DFT results

Cs4 Si1 Sn1 Zn2 (space group Amm2, No. 38) by DFT-r2SCAN → unit-cell volume (16 atoms) 656.5 Å³, volume per atom 41.03 Å³
Al5Zn (space group Pmma) by DFT-PBEsol → unit-cell volume (Z = 2) 192.9 Å³
Bi1 In4 Ni4 Sb3 (space group P$\bar{4}$3m, No. 215) by r2SCAN-L → unit-cell volume 250.2 Å³, number of atoms in the cell 12
As1 Lu1 O8 V1 Y1 (space group I$\bar{4}$m2, No. 119) by DFT-PBEsol → unit-cell volume 309.7 Å³, number of formula units Z 2